Simulation summary

Crystal & Symmetry & Theory & Result \\
\hline
SnPbO$_{3}$ & R3 & DFT (r2SCAN) & cell volume (hexagonal axes, Z = 6) 546.1 Å³ \\
Hf3ZrTi2Au3Cu3 & Cmm2 & hybrid DFT (HSE06) & unit cell volume 418.0 Å³; number of formula units Z 2 \\